Calculated properties

Compound, Space group, Theory, Remark, Result
NaPbBiF6, P3, DFT (r2SCAN), -, unit cell volume (9 atoms) 127.1 Å³; volume per atom 14.12 Å³
rock-salt lead(II) telluride, -, WC, -, unit cell volume (8 atoms) 266.0 Å³; volume per atom 33.25 Å³
MgZrO3, R-3, DFT-PBE, doubtful, "unit cell volume (hexagonal axes, Z = 6) 356.0 Å³; volume per atom 11.87 Å³"
TaNb₄B₆, "Amm2, No. 38", DFT (r2SCAN), -, unit cell volume 236.9 Å³; number of formula units Z 2